Calculations on ordered Si₀.₂₅Ge₀.₇₅ (#63) with DFT-PBEsol yield a cell volume of 352.3 Å³ and a number of atoms in the cell of 16.

Calculations on cubic CaTiO3 (Pm-3m) with SevenNet-0 (machine-learned potential) yield a cell volume V (Z = 1) of 58.81 Å³.

With r2SCAN+rVV10, we obtain for Na₂MgI₂Br₂ (#65) a cell volume V of 428.1 Å³ and a number of formula units Z of 2.

With DFT-PBEsol, we obtain for NiAsSe (Pmn21) a unit cell volume of 99.91 Å³ and a number of formula units Z of 2.

With DFT-HSE06, we obtain for Mn₂OsSi (#216) (remark: not the ground state) a unit cell volume of 219.9 Å³ and a number of atoms in the cell of 16.

Calculations on CsCl-type NiAl with DFT-PBEsol yield a cell volume V (2 atoms) of 23.46 Å³ and a volume per atom of 11.73 Å³.

Calculations on Mn₃Ru₄Ir₉ (#166) with DFT-r2SCAN yield a unit cell volume (hexagonal axes, 48 atoms) of 667.2 Å³.

With PET-OMAD-S (machine-learned potential), we obtain for NbV₃O₁₀ (#1) a cell volume (14 atoms) of 175.9 Å³ and a volume per atom of 12.56 Å³.

With DFT-r2SCAN, we obtain for MgBeZn2Se4 (P3m1) a volume of the unit cell of 177.8 Å³ and a number of atoms in the cell of 8.

With DFT-r2SCAN, we obtain for sellaite (MgF₂) a unit cell volume of 64.36 Å³ and a number of atoms in the cell of 6.

With MACE-MPA-0 (machine-learned potential), we obtain for NaSbO₃ (#127) a volume of the conventional unit cell (Z = 2) of 119.4 Å³.

Calculations on Sr4Ag2Ga (R-3m) with DFT-r2SCAN yield a conventional cell volume (hexagonal axes, 21 atoms) of 705.8 Å³.

Calculations on BaTiRuO₆ (#162) with DFT-PBEsol yield a conventional cell volume (Z = 2) of 262.2 Å³ and a volume per atom of 14.56 Å³.

Calculations on Hg₄ZnS₂Te₃ (#160) with DFT-PBE yield a unit-cell volume (hexagonal axes) of 939.6 Å³ and a number of formula units Z of 3.

Calculations on PmGd2N3 (P-3m1) with DFT-r2SCAN yield a cell volume (6 atoms) of 94.74 Å³.

Calculations on HgZn₃S₂Se₂ (#156) with PET-OMAD-S (machine-learned potential) yield a cell volume of 177.4 Å³ and a number of formula units Z of 1.

With DFT-r2SCAN, we obtain for CaZnAl (#194) a unit cell volume of 131.0 Å³ and a number of formula units Z of 2.

With PET-OMAD-S (machine-learned potential), we obtain for CaSnN₂ (#166) a unit-cell volume (hexagonal axes) of 155.0 Å³ and a number of atoms in the cell of 12.

Calculations on C₁₆H₂₄Cl₂N₂O₄ (#2) with rVV10 yield a unit-cell volume (Z = 1) of 409.3 Å³.

Calculations on Ba₂CrO₄ (#139) with DFT-r2SCAN yield a unit cell volume (Z = 2) of 205.7 Å³.

Calculations on V₅Ge (#189) with DFT-r2SCAN yield a cell volume (6 atoms) of 81.24 Å³.

Calculations on Ga₄Se₃Te₃ (#8) with HSE06+D3 yield a volume of the conventional unit cell of 559.3 Å³, a number of formula units Z of 2 and a volume per atom of 27.97 Å³.

With DFT-PBEsol, we obtain for Li₅Ga₂Al₂ (#164) a volume of the conventional unit cell (Z = 1) of 136.5 Å³ and a volume per atom of 15.17 Å³.

Calculations on YAuGe (#186) with DFT-PBE yield a cell volume (6 atoms) of 127.4 Å³.